Computed values

With DFT-r2SCAN, we obtain for CaTa4O11 (P6322) a band gap's slope at 300 K (by thermal expansion) of -0.06 meV/K, a band gap's zero point shift (by thermal expansion) of -21 meV and a band gap's shift at 300 K (by thermal expansion) of -32 meV.
With DFT-r2SCAN, we obtain for rutile stannic oxide (No. 136) a band gap's slope at 300 K (by thermal expansion) of -0.14 meV/K, a band gap's zero point shift (by thermal expansion) of -75 meV and a band gap's shift at 300 K (by thermal expansion) of -93 meV.
With DFT-r2SCAN, we obtain for orthorhombic magnesium tin nitride a band gap's slope at 300 K (by thermal expansion) of -0.06 meV/K, a band gap's zero point shift (by thermal expansion) of -35 meV and a band gap's shift at 300 K (by thermal expansion) of -41 meV.
With DFT-r2SCAN, we obtain for monoclinic copper germanium sulphide a band gap's slope at 300 K (by thermal expansion) of -0.10 meV/K, a band gap's zero point shift (by thermal expansion) of -27 meV and a band gap's shift at 300 K (by thermal expansion) of -43 meV.